DFT results

TaMoC2 (space group P-6m2); SevenNet-l3i5 (machine-learned potential); unit cell volume: 43.91 Å³; number of atoms in the cell: 4
CsNiPS4 (space group I4/mcm); r2SCAN+rVV10; unit cell volume (Z = 4): 838.9 Å³; volume per atom: 29.96 Å³
NiSnSb (space group R-3m); r2SCAN meta-GGA; unit cell volume (hexagonal axes, Z = 6): 374.7 Å³
BaInPdCd (space group R3m); HSEsol; unit cell volume (hexagonal axes): 335.4 Å³; number of formula units Z: 3
BeHgZn3S5 (space group R3m); PET-OMat-S+D3(BJ) (machine-learned potential); unit cell volume (hexagonal axes): 584.5 Å³; number of formula units Z: 3
Sr2Ag2SeTeF2 (space group Cm); SevenNet-0 (machine-learned potential); unit cell volume: 1057 Å³; number of formula units Z: 6
lithium arsenate (space group P-43n); HSE06 hybrid DFT; unit cell volume (16 atoms): 163.9 Å³; volume per atom: 10.24 Å³
Pb4SnSe4Te (space group Cm); r2SCAN meta-GGA; unit cell volume: 600.5 Å³; number of formula units Z: 2; volume per atom: 30.02 Å³
Mg2Pt5Sb (space group Pbam); r2SCAN meta-GGA; unit cell volume (Z = 2): 255.0 Å³
In5P4As (space group Imm2); r2SCAN meta-GGA; unit cell volume: 525.6 Å³; number of formula units Z: 2
cesium hexachlorogermanate (space group Fm-3m); PET-MAD-S 1.6 (machine-learned potential); unit cell volume (36 atoms): 1101 Å³; volume per atom: 30.58 Å³
Zn2TeSe (space group P-4m2); PET-MAD-S 1.6 (machine-learned potential); unit cell volume: 102.3 Å³; number of formula units Z: 1
CsTlZn2Cl8 (space group R-3); r2SCAN+rVV10; unit cell volume (hexagonal axes, Z = 3): 955.8 Å³
CoPtCu (space group P3m1); DFT (PBEsol); unit cell volume (3 atoms): 37.80 Å³
K (space group Im-3m); r2SCAN+D3(BJ); unit cell volume (2 atoms): 147.5 Å³
WSiC2 (space group P3m1); DFT (PBEsol); unit cell volume: 46.20 Å³; number of atoms in the cell: 4